## Cs2HgS2 [C2/m]
r²SCAN+rVV10 results
unit-cell volume (10 atoms): 416.4 Å³

## orthorhombic AlAs₄In₄P [Imm2]
HISS results
unit cell volume: 523.5 Å³
number of formula units Z: 2
volume per atom: 26.18 Å³

## SbF4 [P1]
PET-MAD-S 1.6+D3(BJ) (machine-learned potential) results
unit-cell volume: 147.9 Å³
number of formula units Z: 2

## tetragonal AgCuHgSiTe₄ [I4̄]
DFT-r2SCAN results
unit cell volume (16 atoms): 475.4 Å³
volume per atom: 29.71 Å³

## tetragonal CaCoN [P4₂/mmc]
r²SCAN+rVV10 results
volume of the conventional unit cell (Z = 2): 88.38 Å³
volume per atom: 14.73 Å³

## tetragonal Cr₄TaW₄ [I4/mmm]
DFT-HSE06 results
unit cell volume (Z = 2): 253.9 Å³

## tetragonal Al₆CaSc [P4/mmm]
PET-OMat-S (machine-learned potential) results
unit-cell volume: 148.3 Å³
number of formula units Z: 1

## tetragonal CdMgP₄Pb₂ [I4̄]
BEEF-vdW results
unit-cell volume: 445.9 Å³
number of formula units Z: 2

## rhombohedral Ba₂LaO₆Ru [R3̄]
DFT-HSE06 results
unit cell volume (hexagonal axes): 465.5 Å³
number of atoms in the cell: 30

## cubic Ba₂IrPtSe₆ [Fm3̄m]
DFT-r2SCAN results
cell volume V (Z = 4): 1029 Å³
volume per atom: 25.74 Å³

## InNiGe [F-43m]
PET-OMat-S (machine-learned potential) results
volume of the unit cell: 214.3 Å³
number of atoms in the cell: 12

## Zn3Bi2S2Cl8 [C2/m]
PBE+D3(BJ) results
cell volume V: 713.2 Å³
number of formula units Z: 2

## Na2LiN9 [C2/m]
r²SCAN+D3(BJ) results
unit cell volume (Z = 2): 301.8 Å³

## Lu3Mg2Ga2TaO12 [I41/a]
DFT-r2SCAN results
unit cell volume: 1894 Å³
number of formula units Z: 8

## ScW2Al4 [I4/mmm]
WC results
volume of the conventional unit cell (Z = 2): 229.2 Å³

## tetragonal Ag₂PbSnTe₄ [I4̄]
DFT-PBEsol results
unit-cell volume (Z = 2): 569.4 Å³

## Cs3RbAu2HCl [Pm]
DFT-PBEsol results
volume of the conventional unit cell: 317.9 Å³
number of atoms in the cell: 8
volume per atom: 39.74 Å³

## rhombohedral Cl₆NiZn [R3̄]
DFT-PBEsol results
volume of the unit cell (hexagonal axes, 24 atoms): 470.6 Å³
volume per atom: 19.61 Å³

## rhombohedral Cd₃PbS₃Te [R3m]
DFT-r2SCAN results
unit cell volume (hexagonal axes): 707.2 Å³
number of atoms in the cell: 24

## orthorhombic PtW₅ [Cmmm]
MACE-MPA-0 (machine-learned potential) results
conventional cell volume (12 atoms): 190.0 Å³

## orthorhombic ordered Hf₀.₅Ti₀.₅O₂ [Pmmn]
DFT-r2SCAN results
unit cell volume (12 atoms): 124.7 Å³

## cubic GaPt₂Zr₃ [Fd3̄m]
DFT-r2SCAN results
unit-cell volume: 1809 Å³
number of atoms in the cell: 96

## trigonal InIr₃Sc₂ [P3̄m1]
DFT-r2SCAN results
unit cell volume: 198.4 Å³
number of atoms in the cell: 12

## Sr2TiCrO6 [P4/mmm]
PET-OMat-S (machine-learned potential) results
unit-cell volume: 119.7 Å³
number of atoms in the cell: 10